compound; symmetry; theory; remark; result
SrPbHfZrO6; R3m; MACE-MPA-0 (machine-learned potential); -; "volume of the unit cell (hexagonal axes, 30 atoms) 443.3 Å³; volume per atom 14.78 Å³"
Nb6Zr2VCr3; Cmmm; DFT-HSE06; -; "volume of the unit cell 400.1 Å³; number of atoms in the cell 24"
NbW2CN2; Cm; BEEF-vdW; -; "volume of the unit cell 127.5 Å³; number of formula units Z 2; volume per atom 10.62 Å³"
NaC; I41/acd; PET-OMAD-S (machine-learned potential); -; "volume of the unit cell 565.5 Å³; number of atoms in the cell 32; volume per atom 17.67 Å³"
K2MgC2O6; R-3m; LDA+U; -; volume of the unit cell (hexagonal axes, 33 atoms) 372.0 Å³
MnCu4Te2; R-3m; r2SCAN+rVV10; -; volume of the unit cell (hexagonal axes, 21 atoms) 374.0 Å³
NaAgN2O4; Fdd2; DFT-HSE06; doubtful: it relaxed to a cell whose proportions differ from the given one's by over 8%; "volume of the unit cell 953.7 Å³; number of atoms in the cell 64"
Mn2CrHf2N5; R3m; HSE06+D3; -; "volume of the unit cell (hexagonal axes) 342.0 Å³; number of formula units Z 3"